DFT results

compound  symmetry  system  functional  bulk elastic modulus [GPa]  experiment
Ti3RhC2  P6_3/mmc  -  DFT-LDA  239  -
La4RhAu  P4/mcc  -  r²SCAN  50  -
CrFe2Ni  I4/mmm  -  r²SCAN  156  -
CuAgNiSn2  P3m1  -  MACE-MPA-0 (machine-learned potential)  83  -
TiCo5Al4  P4/mmm  -  r²SCAN  178  -
MnGe4S5  I4  on the lattice of MnGe4Se5  PET-OMat-S (machine-learned potential)  14  -
TlErSe2  R-3m  -  r²SCAN+rVV10  48  -
ordered Hf0.5Zr2.5Zn2  P4/mmm  -  r²SCAN  111  -
TiAu2  I4/mmm  no spin  r²SCAN  170  -
MnPdPt  I4/mmm  -  r²SCAN  177  -
Bi4SeS2  R-3m  -  r²SCAN+rVV10  39  -
orthorhombic SiP2  Pbam  -  r²SCAN+rVV10  26  SiP2 (phase not stated): bulk modulus 128.4 GPa (298 K)